Computed values

Crystal; Symmetry; Theory; Result
La4PdIn3; #123; r2SCAN meta-GGA; cell volume V (8 atoms) 234.0 Å³
IrPdB; #43; DFT (PBE); "cell volume V (48 atoms) 604.3 Å³; volume per atom 12.59 Å³"
scandium oxybromide (ScOBr); #12; MACE-MPA-0+D3(BJ) (machine-learned potential); "cell volume V 462.8 Å³; number of formula units Z 8; volume per atom 19.28 Å³"
Nd2Te3; Pnma; r2SCAN+D4; cell volume V (20 atoms) 653.8 Å³
PbSi2Ge3; #156; LAK; cell volume V (6 atoms) 154.5 Å³
ordered In0.4Ga0.6As; #119; MACE-MPA-0 (machine-learned potential); "cell volume V 522.8 Å³; number of atoms in the cell 20"
TaWNb; #38; HSE06 hybrid DFT; cell volume V (Z = 4) 205.2 Å³
tungsten monosulfide (WS); #187; MS2; cell volume V (2 atoms) 28.38 Å³
Cs2KRbAg2P2; #6; AM05; "cell volume V 257.2 Å³; number of formula units Z 1"
Cs2KInH4; #8; DFT (PBEsol); "cell volume V (16 atoms) 402.7 Å³; volume per atom 25.17 Å³"
Co3Cu2AgSn2; #25; DFT (PBEsol); "cell volume V (8 atoms) 109.9 Å³; volume per atom 13.73 Å³"
FeNiO2; #156; DFT (PBE); "cell volume V 115.7 Å³; number of formula units Z 3"